First-principles data

| Crystal | Space group | System | Method | Plasma energy (minimum over polarisation directions) [eV] | Ratio of the two largest principal plasma energies (smaller/larger) | Power reflection coefficient at 633 nm [%] | Plasmonic quality factor −ε1/ε2 at 633 nm | CIELAB L* | CIELAB a* |
|---|---|---|---|---|---|---|---|---|---|
| Zr3Te | I-4 | wavelength: 633, thickness: 10 | r2SCAN | 1.22 | 1 | 57 | 0.00 | 79 | 0.00 |